Simulation summary

r2SCAN meta-GGA run on Pb2Sb2O7 in Ima2 finished: magnetic moment per atom = 0.0 μB/atom
r2SCAN meta-GGA run on beta-ZnMoO4, (1 2 0) surface finished: surface formation energy = 0.7 J/m²
rVV10 run on NpOI in P4/nmm, sheet, 2 layers finished: energy of cleavage = 0.4 J/m²
DFT-LDA run on Nb-W compound Nb2W in No. 164 finished: mean density of states in a window of roughly ±0.4 eV centred on EF = 0.967 states/eV per atom
r²SCAN+rVV10 and HSE06 run on Cu(AsF6)2 in No. 2 finished: εs = 4
r2SCAN meta-GGA run on Ca2Pt4Ge3Sb in No. 115 finished: shortest Pt–Ge distance = 2.44 Å, shortest Pt–Sb distance = 2.63 Å, shortest Ca–Pt distance = 3.30 Å
r2SCAN meta-GGA run on yttrium palladium sulfide Y7PdS5 in No. 63 finished: n(Y 4d) per atom summed over filled states = 2.1, n(Pd 4d) per atom summed over filled states = 9.2, occupied Pd 4d band centre relative to EF = -3.30 eV, n(S 3p) per atom summed over filled states = 4.6, occupied S 3p band centre relative to EF = -5.44 eV
r²SCAN+U run on hedenbergite (CaFeSi2O6) finished: largest local spin moment inside an integration sphere = 3.48 μB
r²SCAN+rVV10 run on potassium sodium plutonium bromide KNaPuBr6 in No. 163 finished: DOS effective mass md* of the conduction band = 14 m0, NC (300 K) = 1.3e+21 cm^-3, CB1–CB2 separation within the CBM spin channel = 0.00 eV, energy distance to the bottom of the conduction band of opposite spin = 1.13 eV, mh* = 5.0 m0, mdh* = 2.8 m0
r2SCAN meta-GGA run on KIO2F2 in No. 29 finished: largest linear electro-optic coefficient = 6.93 pm/V, maximum n³r = 29.7 pm/V, largest electro-optic n³r normalised to the permittivity along the field = 5.38 pm/V
r2SCAN meta-GGA run on TlBi2PuO8 in C2/m finished: n(Bi 6p) per atom summed over filled states = 1.2, occupied Bi 6p band center relative to the valence band maximum = -4.25 eV, n(Pu 6d) per atom summed over filled states = 1.6, occupied Pu 6d band center relative to the valence band maximum = -4.40 eV, n(Pu 5f) per atom summed over filled states = 4.8, occupied Pu 5f band center relative to the valence band maximum = -2.66 eV
r²SCAN+rVV10 run on Cmc21 Zn2PN3(100) on R-3c Cr2O3(01-12) finished: ideal work of separation (W_sep) = 2.75 J/m², shortest interatomic distance across the interface = 1.96 Å, interface dipole = -0.596 eV
HSE06 + spin-orbit coupling run on magnesium zinc fluoride Mg2ZnF6 in No. 58, electron transport finished: thermopower at 900 K for a doping level of 1e+18 cm⁻³ = -559 μV/K, thermopower at 900 K for a doping level of 1e+19 cm⁻³ = -362 μV/K, thermopower at 900 K for a doping level of 1e+20 cm⁻³ = -176 μV/K
HSE06 + spin-orbit coupling run on copper gold sulfide Cu3AuS2 in No. 1, electron transport finished: thermopower at 900 K for a doping level of 1e+18 cm⁻³ = -598 μV/K, thermopower at 900 K for a doping level of 1e+19 cm⁻³ = -404 μV/K, thermopower at 900 K for a doping level of 1e+20 cm⁻³ = -217 μV/K, thermopower at 900 K for a doping level of 1e+21 cm⁻³ = -72 μV/K
GGA-PBEsol run on InAl2B2As5 in No. 160 finished: lowest zone-center optical phonon frequency (negative if imaginary) = 34.84 cm^-1
GGA-PBEsol run on cesium actinium fluoride CsAcF4 in No. 123, +1% strain applied along the [001] axis finished: εs = 8